| formula | symmetry | case | functional | remark | result |
|---|---|---|---|---|---|
| triclinic Ca<sub>7</sub>Ni<sub>12</sub>WO<sub>32</sub> | P1 | - | r2SCAN+U | the magnetic order is undecided | largest atomic moment 0.97 μB; magnetisation 0.08 T; lead of parallel spins over the best other order 0.0 meV per magnetic atom |
| orthorhombic Ag<sub>3</sub>NbSe<sub>2</sub>S<sub>2</sub> | Cmm2 | nitrogen at the sulfur position, at the allowed chemical potentials that minimize its formation energy | r2SCAN+rVV10 with HSE06 band edges | further charges may be stable | formation energy with Fermi level at valence band top (charge +1) 3.50 eV; formation energy with Fermi level at valence band top (charge -1) 3.96 eV |